Calculated properties

At the r2SCAN with spin-orbit coupling level, calcium gallium arsenide (CaGa$_{2}$As$_{2}$) in R-3m shows a band gap calculated with r2SCAN including spin-orbit coupling of 0.10 eV and a non-trivial energy gap calculated with r2SCAN of 0.00 eV.

At the r2SCAN with spin-orbit coupling level, CsLi$_{3}$Bi$_{2}$ intermetallic in P6$_{3}$/mmc shows a band gap calculated with r2SCAN including spin-orbit coupling of 0.00 eV.